r²SCAN with HSE06 band edges gives F on O's site in K3(CO3)F [R-3c] a zero phonon line (electron capture at charge +1) of 3.06 eV and a classical barrier to nonradiative capture (electron capture at charge +1) of 0.00 eV.

PBEsol gives BaCa$_2$Mg [P4mm] a formation energy of -0.02 eV per atom.

r²SCAN+U ΔSCF, scaled to measurement gives Li2Sr2ScGaN4 [P21] an estimated energy of Ce³⁺'s lowest 4f-5d absorption of 1.84 eV.

r²SCAN+rVV10 with HSE06 band edges predicts that the tetragonal zirconia(100)/ThCu$_2$P$_2$(0001) heterojunction has a valence offset (film less substrate) of -3.14 eV and a conduction offset (film less substrate) of 2.21 eV.

r²SCAN + SOC gives negative charge carriers (e⁻) in Mg$_2$PtSi [P6$_3$/mmc] (remark: The undoped crystal's own electrons and holes change the coefficient by 10 μV/K or more up to 10²¹ per cm³ at 300 K, up to 10²¹ at 600 K and up to 10²¹ at 900 K, and the second set's often at heavier doping and lower temperature too. Those values, of which some even have their sign reversed, hang on the overlap, and on giving electrons and holes the same relaxation time) a Seebeck coefficient at 300 K (doping 1e+18 per cm³) of 1 μV/K, a Seebeck coefficient at 300 K (doping 1e+19 per cm³) of 1 μV/K and a Seebeck coefficient at 300 K (doping 1e+20 per cm³) of 1 μV/K.

r²SCAN gives CuAgSc$_2$S$_3$Te [Cm] (at the lattice parameters of CuAgAl$_2$S$_3$Te) a computed smallest direct gap of 0.977 eV.

r²SCAN+D3(BJ) predicts that VS$_2$ [R$\bar{3}$m] (+1.6% equibiaxial strain in (0001)) has a magnetic moment of 0.31 μB per atom.

r²SCAN predicts that Sr$_2$AgAu$_3$Ga$_4$ [P$\bar{4}$m2] has a computed band gap with spin-orbit coupling of 0.00 eV.

r²SCAN predicts that Sr$_2$Pt$_6$SnSi [C2/m] has a field gradient Vzz (Si) of -3.69 ×10²¹ V/m².

r²SCAN gives TaNiIr2 [P4/mmm] a resistivity times mean free path along worst axis of 23.1 ×10⁻¹⁶ Ω m² and a spin polarisation of current of -34 %.

HSE06 predicts that substitutional cadmium on the zinc site in Sc$_4$AgZn [P4/mmm] (1/4 substitution) has a substitution energy of 0.36 eV.

MACE-MPA-0 (machine-learned potential) gives B$_4$NP$_2$As [Cm] a lowest optical phonon at the zone centre (negative if imaginary) of 181.8 cm⁻¹.

r²SCAN gives a neutral As vacancy in Sr2In2Bi2As [C2/m] (28-atom cell, from the pure elements) a formation energy of 2.00 eV.

r²SCAN+rVV10 predicts that amorphous HfMgO$_x$ (Hf:Mg = 53:47) (remark: a learned potential made the glass) has a density of 7.27 g/cm³.

r²SCAN + SOC gives Na2LiTlCl6 [R3] a valence spin splitting of 4 meV and a conduction spin splitting of 0.00 meV.

r²SCAN+rVV10 gives W3MoTe6Se2 [P-6m2] a nearest neighbours (W–Se) of 2.57 Å, a nearest neighbours (Mo–Te) of 2.71 Å and a nearest neighbours (W–Te) of 2.71 Å.

PBEsol gives YScCu$_2$Ge$_2$ [P3m1] (at the lattice parameters of YScAu$_2$Ge$_2$) a lowest optical phonon at the zone centre (negative if imaginary) of 73.58 cm⁻¹.

r²SCAN+rVV10 with HSE06 band edges gives Pm-3m FeCo(110) on P63mc CdS(10-10) (remark: this method failed a lab check: a barrier's change between two metals on one substrate) an electron barrier of 0.12 eV and a hole barrier of 2.08 eV.

r²SCAN with HSE06's shift predicts that amorphous As–Se (41 at.% As and 59 at.% Se) (remark: a learned potential made the glass) has a refractive index at 1550 nm of 2.903.

r²SCAN+U predicts that Sr$_3$YCoO$_6$ [R$\bar{3}$c] has a rms displacement at 298 K (Sr, c) of 0.071 Å, a rms displacement at 298 K (Sr, perpendicular to c) of 0.072 Å, a rms displacement at 298 K (Y, c) of 0.055 Å, a rms displacement at 298 K (Y, perpendicular to c) of 0.064 Å, a rms displacement at 298 K (Co, c) of 0.053 Å and a rms displacement at 298 K (Co, perpendicular to c) of 0.058 Å.

r²SCAN predicts that SrZn$_2$Sn$_2$ [P4/nmm] has a mean interband ε2 from 800 to 2500 nm of 14.

r²SCAN, with HSE06's ε∞ predicts that iseite (Mn$_2$Mo$_3$O$_8$) has a static dielectric constant of 14.0.

r²SCAN gives the (001) facet of K2NiF4-type Sr$_2$SnO$_4$ [I4/mmm] (O-terminated, with Sr beneath, from the bulk band edges) a surface electron affinity of 1.04 eV.

r²SCAN predicts that Ba2Mn3As2O2 [I4/mmm] (remark: metallic, and in good metals electrons carry most of the heat) has a bulk over shear modulus of 1.43, a longitudinal sound speed of 4.59 km/s, a transverse sound speed of 2.76 km/s, a mean sound speed of 3.05 km/s, a Debye temperature of 337 K and a minimum lattice thermal conductivity of 0.77 W/(m K).

r²SCAN predicts that HfMnSi$_2$ [Immm] has a sizes of spin moments (with spin-orbit coupling, Mn) of 2.08 μB.

r²SCAN gives Ta$_4$Nb$_3$Mo [P4/mmm] a states at the Fermi level per eV per atom of its element (Ta 5d) of 0.96, a states at the Fermi level per eV per atom of its element (Nb 4d) of 1.14 and a states at the Fermi level per eV per atom of its element (Mo 4d) of 0.98.

r²SCAN + SOC gives hole-type charge carriers in LuBiO$_4$ [C2/c] (remark: The undoped crystal's own electrons and holes change the coefficient by 10 μV/K or more up to 10¹⁹ per cm³ at 900 K, and the second set's often at heavier doping and lower temperature too. Those values, of which some even have their sign reversed, hang on the gap, and on giving electrons and holes the same relaxation time. r2SCAN usually makes a gap too narrow. HSE06 gives these bands a gap of 2.07 eV) a highest power factor over relaxation time (300 K) of 8.7 ×10¹⁰ W/(m K² s), a highest power factor over relaxation time (600 K) of 18 ×10¹⁰ W/(m K² s) and a highest power factor over relaxation time (900 K) of 24 ×10¹⁰ W/(m K² s).

r²SCAN+rVV10 predicts that amorphous Hf82Sc13Mg5 oxide (remark: a learned potential made the glass) has a density of 8.699 g/cm³, a Young's modulus of 152.346 GPa, a mean coordination of the cations of 6.325, a mean bond length of 2.104 Å and a formation energy of -3.715 eV/atom.

r²SCAN gives Ca4TlPb3 [P4/mmm] a plasma frequency of 5.85 eV, a rms Fermi velocity of 9.76 ×10⁵ m/s, a resistivity times mean free path of 15.0 ×10⁻¹⁶ Ω m², a lowest plasma frequency of 3.62 eV, a highest plasma frequency of 6.69 eV and a resistivity times mean free path along best axis of 11.9 ×10⁻¹⁶ Ω m².

r²SCAN+rVV10 predicts that Fm-3m Pd(100) on Pm-3m BaZrO3(100) has a shortest distance across of 2.17 Å and an interface dipole of 1.16 eV.

vdW-DF-cx predicts that braunite Mn$_7$SiO$_{12}$ has a magnetic moment of 0.00 μB per atom.

r²SCAN predicts that Ba$_2$Mg$_4$AgIn$_3$ [P$\bar{4}$m2] has an interband ε2 (0.5 eV) of 69, an interband ε2 (0.75 eV) of 44, an interband ε2 (1 eV) of 34, an interband ε2 (1.25 eV) of 24, an interband ε2 (1.5 eV) of 16 and an interband ε2 (2 eV) of 11.